Calculated properties

Ir5 Sc4 Ta1 in P4/mmm by r²SCAN => cell volume V (10 atoms) 166.0 Å³
Cl6 Fe1 Li1 Tl2 in R-3m by r2SCAN+U+rVV10 => cell volume V (hexagonal axes, 60 atoms) 1415 Å³